Simulation summary

According to PBE+D3(BJ), HfSn3Te8 [P-3m1] has a unit cell volume of 361.5 Å³, a number of formula units Z of 1 and a volume per atom of 30.12 Å³.

According to r²SCAN+D3(BJ)+SOC, Ti2TaW3 [P3m1] has a unit cell volume (6 atoms) of 96.62 Å³.

At the AM05 level, CsRb3Br3I [Amm2] shows a unit cell volume (16 atoms) of 746.9 Å³.

According to PBEsol, Ta2NbRu3 [P4/mmm] has a unit cell volume (Z = 1) of 93.48 Å³.

At the PBEsol level, LaRhNiSnSb [P4/nmm] shows a unit cell volume of 201.2 Å³ and a number of atoms in the cell of 10.

According to r²SCAN+U, Rb2NaMn3F12 [P-1] has a unit cell volume (Z = 2) of 539.6 Å³.

At the r²SCAN level, SrRhO3 [I4/mcm] shows a unit cell volume of 242.2 Å³, a number of atoms in the cell of 20 and a volume per atom of 12.11 Å³.

At the PBEsol level, rock salt germanium carbide shows a unit cell volume (Z = 4) of 82.13 Å³.

At the PBE level, CuGeO2 [Cmc21] shows a unit cell volume (Z = 4) of 196.9 Å³ and a volume per atom of 12.31 Å³.

At the HSE06 level, Ag23Hg(AsO4)7(SO4) [C2] shows a unit cell volume (128 atoms) of 1930 Å³.

According to PBE, Zr3TaAl2C2 [P3m1] has a unit cell volume (Z = 1) of 132.6 Å³.

According to PET-OMat-S (machine-learned potential), Co4Al3Si [R3] has a unit cell volume (hexagonal axes, 24 atoms) of 281.9 Å³.